Computed values

MgPdTe (space group F-43m), temperature: 300 by DFT (PBEsol) (remark: without scattering by electrons; metallic, and in good metals electrons carry most of the heat; the lattice part leaves out scattering by electrons, so may be too high) → lattice thermal conductivity along the most conductive direction at 300 K from the Boltzmann transport equation with PBEsol 5.91 W/mK, directionally averaged isotopically pure lattice thermal conductivity κ_lat at 300 K from the Boltzmann transport equation with the PBEsol functional 6.02 W/mK, κ_lat (a axis, 300 K, PBEsol BTE) 5.91 W/mK, lattice thermal conductivity along the b axis at 300 K from the Boltzmann transport equation with PBEsol 5.91 W/mK, κ_L along the c axis at 300 K from the phonon BTE with PBEsol 5.91 W/mK
Cs2TiClBr5 (space group I4mm) by LAK (remark: doubtful) → CBM effective mass 2.40 m_e
CaY2S4 (space group Fd-3m) by r²SCAN+rVV10 → VB1–VB2 splitting 0.00 eV
YRu2 (space group Fd-3m) by r²SCAN, from the Fermi surface → mean intraband plasma frequency 3.88 eV
SrNiSn2Ge (space group I4mm) by PET-OMat-S (machine-learned potential) → isotropic shear modulus μ (Hill approximation) 26.38 GPa, E_Hill 69.14 GPa, C11 92.20 GPa, C12 42.55 GPa, C13 45.17 GPa, C33 96.46 GPa
Pt2Cu(0001) surface (space group P-3m1), slab: large by RPBE → RPBE adsorption energy of O 2.02 eV, OH adsorption energy (RPBE) 1.39 eV, difference in adsorption energy (O minus OH) calculated with the RPBE functional 0.63 eV
ScSbTe3 (space group Pnma), T/K = 300 by r²SCAN+rVV10 → median group speed of heat-carrying modes in the direction of best heat conduction 1.1 km/s, median lifetime of heat-carrying phonons along the direction of highest thermal conductivity 8.0 ps
Li3AuGa2 (space group I41/amd) by r2SCAN meta-GGA → wavelength of the dip in reflectivity 420 nm, reflectance R(λ_dip) 25 %
Ge2ON2 (space group Cmc21), Ni_Ge center, at the chemical potentials of the host's decomposition phases by r²SCAN with HSE06 band edges → formation energy with the Fermi level at midgap 4.00 eV
ZrCdCu (space group P-6m2) by DFT (PBEsol) → calculated band-gap energy 0.00 eV
covellite CuS (space group P63/mmc) by r2SCAN meta-GGA → E_form -0.28 eV atom⁻¹ [expt.: formation enthalpy = -53 kJ/mol, or -0.275 eV/atom (hexagonal)]
4H SiC(11-20)/rhombohedral Ga2O3(01-12) heterointerface by r²SCAN+rVV10 with HSE06 band edges → valence band offset of SiC with respect to Ga2O3 2.43 eV, conduction band offset of SiC with respect to Ga2O3 0.94 eV